DFT results

Calculations on NbH [Cccm] with r²SCAN yield a lowest optical phonon at the zone centre (negative if imaginary) of 153.3 cm⁻¹, a mean linear thermal expansion coefficient at 300 K of 5.019 10⁻⁶/K, a mean Grüneisen parameter at 300 K of 1.347, a heat capacity at constant pressure at 300 K of 26.06 J/(mol K) and an entropy at 298.15 K of 31.92 J/(mol K).